Gd3CrSb5 in P63/mcm; PBE+U; unit cell volume 466.2 Å³; number of atoms in the cell 18
Y6NiGe2 in P-62m; OFR2; unit cell volume (Z = 1) 219.1 Å³